DFT results

* double perovskite Sr2TiMoO6 [#225]: DFT-HSE06 heat of formation -2.84 eV/atom
* FeOCl-type zirconium nitride bromide: DFT-PBE heat of formation -1.64 eV/atom
* Li3EuAg2 [P6/mmm]: DFT-r2SCAN heat of formation -0.17 eV/atom
* Na2MgZnP2 [#72]: r2SCAN+rVV10 heat of formation -0.64 eV/atom
* niobium pentaiodide [#2]: r2SCAN+D4 heat of formation -0.54 eV/atom [measured: NbI5 (phase not stated): formation enthalpy = -268.6 kJ/mol (298 K)]
* Ag7Mg [#187]: DFT-r2SCAN heat of formation -0.06 eV/atom
* Nb2SiAs [#194]: PET-OMAD-S (machine-learned potential) heat of formation -0.51 eV/atom
* Ag2TeBr6 [R-3]: r2SCAN+rVV10 heat of formation -0.41 eV/atom
* potassium orthogermanate [#121]: DFT-r2SCAN heat of formation -1.72 eV/atom
* CaEu(CO3)2 [Pmn21]: DFT-r2SCAN heat of formation -2.41 eV/atom
* CPNF2 [Pmn21]: r2SCAN+D4 heat of formation -0.96 eV/atom
* LiBeB3N4 [R3m]: DFT-PBE heat of formation -1.09 eV/atom
* hafnium nitride chloride [#166]: r2SCAN+rVV10 heat of formation -2.20 eV/atom
* YPdIn [P-62m]: DFT-r2SCAN heat of formation -0.90 eV/atom
* TlIrO4 [#10]: vdW-DF3-opt2 heat of formation -0.74 eV/atom
* Fe3Ir3Ga2 [#122]: DFT-r2SCAN heat of formation -0.34 eV/atom